r²SCAN+rVV10 predicts that Be$_4$GeTe$_5$ in P3m1 has a unit-cell volume (20 atoms) of 471.4 Å³ and a volume per atom of 23.57 Å³.

MACE-MPA-0 (machine-learned potential) predicts that MgAl intermetallic in Fd-3m has a unit-cell volume (Z = 16) of 622.8 Å³.